SnGeC3Si (space group Cm, monoclinic); DFT-PBEsol; unit cell volume 155.0 Å³; number of atoms in the cell 12; volume per atom 12.91 Å³
CdAu2GeS4 (space group Amm2, orthorhombic); DFT-PBEsol; volume of the unit cell (Z = 2) 358.2 Å³
NbLa2LiO6 (space group P2_1/c, monoclinic); DFT-PBEsol; unit-cell volume 252.7 Å³; number of formula units Z 2; volume per atom 12.64 Å³
WNbTa3 (space group I4mm, tetragonal); DFT-r2SCAN; cell volume V 175.3 Å³; number of formula units Z 2
Mg2NF (space group I4_1/amd, tetragonal); DFT-PBEsol; unit cell volume 175.8 Å³; number of atoms in the cell 16
W2Hg2O7 (space group P-1, triclinic); DFT-r2SCAN; unit-cell volume (22 atoms) 362.8 Å³; volume per atom 16.49 Å³
LiTiO2 (space group R-3m); SevenNet-l3i5 (machine-learned potential); unit cell volume (hexagonal axes, Z = 3) 138.0 Å³
ScRhZn4 (space group F-43m); DFT-HSE06; unit cell volume (Z = 4) 351.1 Å³
La2Fe2Al2C (space group C2/m); DFT-r2SCAN; unit cell volume 276.4 Å³; number of formula units Z 2; volume per atom 19.74 Å³
TaWC2 (space group R-3m); DFT-PBEsol; conventional cell volume (hexagonal axes) 126.4 Å³; number of formula units Z 3
Zr3LuTlS8 (space group P-3m1, trigonal); r²SCAN+rVV10; cell volume V (13 atoms) 363.6 Å³
Pd2NiTa (space group I4/mmm, tetragonal); DFT-r2SCAN; volume of the conventional unit cell (8 atoms) 113.6 Å³
VCa2O4 (space group Pbam, orthorhombic); r²SCAN+U; cell volume (Z = 2) 166.5 Å³
spinel Ga2MgO4 (space group Fd-3m, cubic); MACE-MPA-0+D3(BJ) (machine-learned potential); unit cell volume 590.1 Å³; number of atoms in the cell 56
Ni7Mo6 (space group R-3m, rhombohedral); EAM (force field); volume of the unit cell (hexagonal axes, Z = 3) 523.0 Å³
pyrite-type PtSb2 (space group Pa-3); DFT-PBE; unit cell volume 281.2 Å³; number of atoms in the cell 12; volume per atom 23.43 Å³
Bi3SbS6 (space group P2_1/m, monoclinic); r²SCAN+rVV10; unit cell volume 498.6 Å³; number of atoms in the cell 20
La2ZnNiS6 (space group P-1); r²SCAN+rVV10; volume of the unit cell 818.4 Å³; number of formula units Z 4; volume per atom 20.46 Å³
RuW3 (space group Pm-3m, cubic); MS0; conventional cell volume (Z = 1) 60.85 Å³; volume per atom 15.21 Å³
NiLu4Mg (space group F-43m, cubic); DFT-PBE; cell volume 2363 Å³; number of atoms in the cell 96
cubic ZrSrO3; DFT-r2SCAN; unit-cell volume (Z = 1) 71.25 Å³
Al3Ga2InP6 (space group P3m1, trigonal); PET-OMAD-S (machine-learned potential); cell volume 253.6 Å³; number of atoms in the cell 12; volume per atom 21.13 Å³
Cu4MgS5 (space group I-4, tetragonal); DFT-PBEsol; conventional cell volume 358.6 Å³; number of atoms in the cell 20; volume per atom 17.93 Å³
Li2C2O4·6H2O (space group P-1); r²SCAN+rVV10; volume of the unit cell 207.5 Å³; number of formula units Z 1; volume per atom 7.980 Å³